Computed values

1. lanthanum tantalum oxynitride [Pmc2_1, no. 26]: r2SCAN C44 69.7 GPa, C55 123 GPa, C66 130 GPa
2. hexagonal Ru (0001)/hexagonal WC (10-10) stack, coincidence cell 3: r²SCAN+rVV10 work of separation 5.54 J m-2, minimum interfacial distance 1.99 angstrom, Φ(Ru) − Φ(WC) -0.526 eV
3. GaGeRu2 [Fm-3m, no. 225], 99Ru Mössbauer spectrum: r2SCAN Ru IS vs. Ru metal -0.62 mm/s, eQV_zz(Ru) 0.00 mm/s
4. SnZn2Zr [P4/mmm, no. 123], (221) face: r2SCAN electron work function 4.12 eV
5. AlCsF6V [Imma, no. 74]: r²SCAN+U convex hull distance ΔE_hull 0.0 meV/atom, ρ_calc 4.04 g/cc
6. cubic yttrium oxide [Ia-3, no. 206], nearest-neighbor V_Y–Ge_Y pair: HSE06 (remark: the host may rearrange around Ge_Y–v_Y(0)) metastable trap level E_t − E_v (-/0) 1.87 eV, metastable trap depth E_c − E_t (-/0) 3.79 eV
7. Au2Cu8Si [C2/m, no. 12]: r2SCAN Cu 3d projected DOS at the Fermi level (states/eV per Cu atom) 0.11, Au 5d projected DOS at the Fermi level (states/eV per Au atom) 0.087, Si 3p projected DOS at the Fermi level (states/eV per Si atom) 0.55
8. Pnma SnS(100) on P-3m1 CaMg2Bi2(01-11), fit 2: r²SCAN+rVV10 with HSE06 band edges valence band step from CaMg2Bi2 to SnS -0.0857 eV, conduction band step from CaMg2Bi2 to SnS 0.573 eV
9. Ag2CdSnTe3S [Cm]: r²SCAN+rVV10 Sn 5p orbital occupancy per atom 2.1, Te 5s orbital occupancy per atom 1.8, barycentre of the filled part of the Te 5s band referenced to the valence band edge E_v -11.35 eV, Te 5p orbital occupancy per atom 4.6, barycentre of the filled part of the Te 5p band referenced to the valence band edge E_v -2.66 eV, S 3p orbital occupancy per atom 4.9
10. C24H28B2CaN16O2 [P-1], (011) surface, ending in H (out of C2H2N) over CHN (out of C3H3N), half a plane of C2N2, C2H2 (out of C3H3N), H, H, C2H2, C2HN (out of C2H2N) and N, from the bulk band edges: HSE06 surface ionization potential 7.02 eV
11. KO7Pu2 [Cmmm, no. 65]: r2SCAN abs(m_spin) on Pu (SOC) 1.24 Bohr magnetons, net μ_spin (SOC) 2.69 μB per formula unit
12. LaAuGe [P63mc]: r²SCAN+SOC (remark: The undoped crystal's own electrons and holes change the coefficient by 10 μV/K or more up to 10²⁰ per cm³ at 300 K, up to 10²⁰ at 600 K and up to 10²¹ at 900 K, and the second set's often at heavier doping and lower temperature too. Those values, of which some even have their sign reversed, hang on the overlap, and on giving electrons and holes the same relaxation time. r2SCAN can close a real gap) intrinsic conductivity per unit relaxation time (σ/τ) at room temperature 51 ×10¹⁸ per Ω m s, intrinsic conductivity per unit relaxation time (σ/τ) at T = 600 K 54 ×10¹⁸ per Ω m s, intrinsic conductivity per unit relaxation time (σ/τ) at T = 900 K 58 ×10¹⁸ per Ω m s
13. tetragonal MnAl (101)/cubic Rb2Te (110) stack: r²SCAN+rVV10 minimum interfacial distance 2.84 angstrom, interfacial dipole shift 2.54 eV
14. SrSn2 [R-3m]: r2SCAN ρλ figure of merit along the worst transport axis 136 ×10⁻¹⁶ Ω m²
15. Ag2AlF7Ni weberite: r²SCAN+U convex hull distance ΔE_hull 1 meV/atom, ρ_calc 5.26 g/cc
16. C12H9BrN2 [P-1]: r²SCAN+rVV10 average partial charge on carbon by Bader partitioning 0.17 e, average partial charge on hydrogen by Bader partitioning 0.15 e, average partial charge on nitrogen by Bader partitioning -1.32 e, average partial charge on bromine by Bader partitioning -0.74 e
17. MgFeSiO4 [Pnma]: r²SCAN+U Pugh's ductility index (B/G) 2.31, longitudinal speed of sound 7.52 km/s, transverse speed of sound 3.94 km/s, mean sound velocity v_m 4.40 km/s, T_D 595 K, κ_ph,min 1.8 W/m·K [lab value: longitudinal speed of sound = 7.66 km/s (olivine structure, polycrystal, bulk density 3.82 g/cm3), transverse speed of sound = 4.18 km/s (olivine structure, polycrystal, bulk density 3.732 g/cm3), Debye temperature = 800 K (α (olivine), 350 to 700 K, calorimetric, mean from high-temperature heat capacity, 350-700 K, DSC)]
18. Ir2V2Y [I4/mmm, no. 139]: r2SCAN wavelength of the dip in R(λ) 440 nm, dip reflectivity R_dip 39 %
19. PaRb2S6Sc2 [C2/m, no. 12]: r²SCAN+rVV10 effective DOS N_v (T = 300 K) 6.7e+20 cm⁻³, energy separation to the next valence band of the same spin 2.31 eV, energy separation between the spin-up and spin-down valence-band maxima 2.23 eV
20. InSeTeY [R3m, no. 160]: r²SCAN+rVV10 mean force-constant self-term for Y 104 N/m, mean force-constant self-term for In 24 N/m, mean force-constant self-term for Te 75 N/m, mean force-constant self-term for Se 78 N/m
21. Ba2Pt3RuO12 [R-3m]: r2SCAN total magnetic moment per atom 0.10 μB/atom
22. CsFH [C2/m, no. 12], uniaxial [100] strain of -1.5%: LDA (remark: doubtful: it relaxed to a cell whose proportions differ from the given one's by over 8%) E(ε) − E(0) 0.868 meV/atom, uniaxial tensile stress (negative in compression) -0.951 GPa
23. ErGeNi [Pnma, no. 62]: r2SCAN unscreened intraband plasma energy 3.69 eV, lowest bare plasma energy over all polarisations 3.26 eV, lowest-energy plasmon 16.31 eV, solar absorptance of an opaque sample 51 %, T_lum (film thickness 10 nm) 32 %, bandwidth of hyperbolic dispersion 0.00 eV
24. Cd2S4Si [I-42m, no. 121]: HSE06 total magnetic moment per atom 0.00 μB/atom
25. scheelite-type YVO4 [I41/a], interstitial O, in the growth that favours it most: r²SCAN with HSE06 band edges formation energy at the VBM for charge state +2 1.21 eV, formation energy at the VBM for charge state +1 1.82 eV, formation energy at the VBM for charge state 0 2.94 eV, formation energy at the VBM for charge state -1 5.91 eV, formation energy at the VBM for charge state -2 8.48 eV
26. hexagonal GaS (0001)/rhombohedral Al2O3 (0001) stack: r²SCAN+rVV10 work of separation 0.377 J m-2, minimum interfacial distance 2.78 angstrom, interfacial dipole shift -0.513 eV
27. Ge2Pd6S [P-62m, no. 189]: r2SCAN main component V_zz of the EFG tensor at Ge 10.9 ×10²¹ V/m², Ge quadrupolar asymmetry parameter η_Q 0.00, Ge quadrupolar coupling constant C_Q (absolute value) 51.6 MHz, highest NQR transition frequency for Ge 8.60 MHz, main component V_zz of the EFG tensor at S -5.87 ×10²¹ V/m², S quadrupolar asymmetry parameter η_Q 0.00
28. hexagonal NbSe2 (0001) contact to half-Heusler DyNiSb (110): r²SCAN+rVV10 with HSE06 band edges (remark: this method failed a lab check: a barrier's change between two metals on one substrate; 4f levels left out) n-type Schottky barrier 0.207 eV, p-type Schottky barrier 0.225 eV
29. orthorhombic perovskite terbium cobaltite: r²SCAN+U main component V_zz of the EFG tensor at Co -1.31 ×10²¹ V/m², Co quadrupolar asymmetry parameter η_Q 0.98, Co quadrupolar coupling constant C_Q (absolute value) 13.3 MHz, highest NQR transition frequency for Co 2.55 MHz
30. CeLaLi2Se4 [P2/m, no. 10]: HSE06 theoretical E_g^dir 2.37 eV
31. Na5GdMo4O16 [I41/a]: r²SCAN and HSE06 maximum polar LO phonon wavenumber 951 cm^-1
32. LiAgPb2I6 [R3], at 6 GPa: r2SCAN V/N 31.8 A^3/atom